Calculated properties

Formula; Symmetry; Theory; Remark; Result
WCoB; Pnma; PBEsol; -; volume of the unit cell (12 atoms) 120.1 Å³
NbAt4; C2/m; r2SCAN+rVV10; -; unit-cell volume (Z = 4) 776.6 Å³
Ga₂Hf₂La; I4/mmm; MS-PBEl; -; unit cell volume (10 atoms) 228.8 Å³
TiVAlN; P-6m2; LDA; -; "unit-cell volume 95.12 Å³; number of atoms in the cell 8; volume per atom 11.89 Å³"
B2NAs; C2/m; rev-vdW-DF2; doubtful: the cells may differ in a second way, such as a distortion that only some of them made, so their differences needn't come from the stated change; "cell volume (Z = 4) 174.7 Å³; volume per atom 10.92 Å³"
CoRuBa₂O₆; Fm3̄m; PBEsol; -; conventional cell volume (Z = 4) 497.6 Å³
Cu2InS3; Cm; r2SCAN; -; "unit cell volume (12 atoms) 237.8 Å³; volume per atom 19.82 Å³"
Sn₂CGe; P3m1; PET-MAD-S 1.6 (machine-learned potential); -; "cell volume V 261.9 Å³; number of atoms in the cell 12"
Al₃Au₂Ca; C2/m; r2SCAN; -; unit cell volume (36 atoms) 698.4 Å³
InAlGa₂As₃Sb; Pmm2; PBEsol; -; "cell volume 203.2 Å³; number of formula units Z 1; volume per atom 25.41 Å³"
half-Heusler PdErSb; -; PBE; -; volume of the conventional unit cell (12 atoms) 282.6 Å³
CoUP₂; P4/nmm; PBEsol; -; "conventional cell volume 120.8 Å³; number of formula units Z 2"
Tl₂SeI₄; I4/mmm; r2SCAN; -; "unit cell volume 593.6 Å³; number of formula units Z 2"
WPtCl₆; P2/m; r2SCAN+rVV10; -; volume of the conventional unit cell (Z = 2) 371.7 Å³
Ti3MoAl4; C2; MACE-MPA-0 (machine-learned potential); -; "cell volume 253.1 Å³; number of formula units Z 2; volume per atom 15.82 Å³"
CuGdO₃; R3̄c; r2SCAN+U; -; cell volume (hexagonal axes, Z = 6) 326.4 Å³